crystal  space group  method  remark  C_dl (RPBE) [μF/cm²]  PZC (RPBE) [V]
Pd4Ge  P-1, triclinic  RPBE  on (1−11)  15.6  0.06